Pt3Ag2 (R-3m) was studied in PBEsol, where its volume of the unit cell (hexagonal axes) equals 232.3 Å³ and its number of formula units Z equals 3.
Within r2SCAN, AuBO2 (Pnma) is found to have a volume of the unit cell of 293.9 Å³, a number of atoms in the cell of 16 and a volume per atom of 18.37 Å³.